| Crystal | Symmetry | Theory | Remark | Result |
|---|---|---|---|---|
| SnWO5 | Pmn21 | PET-OMat-S (machine-learned potential) | doubtful | volume of the unit cell 203.9 Å³; number of formula units Z 2 |
| W2Si3Ge | #38 | GGA-PBE | - | volume of the unit cell 169.3 Å³; number of atoms in the cell 12 |
| Mn2Rh2S5 | #15 | r2SCAN+rVV10 | - | volume of the unit cell 2559 Å³; number of formula units Z 16; volume per atom 17.77 Å³ |
| Al2AsSb | #122 | GGA-PBEsol | - | volume of the unit cell 413.0 Å³; number of formula units Z 4 |
| Fe3Ga | #63 | GGA-PBEsol | - | volume of the unit cell 188.1 Å³; number of atoms in the cell 16 |
| GeSnSe2 | #123 | SCAN0 | - | volume of the unit cell 97.65 Å³; number of formula units Z 1 |
| DyTaN2 | Pnma | r²SCAN | - | volume of the unit cell (Z = 4) 199.8 Å³; volume per atom 12.49 Å³ |
| BaSnZrTiO6 | #99 | GGA-PBEsol | - | volume of the unit cell 136.8 Å³; number of formula units Z 1 |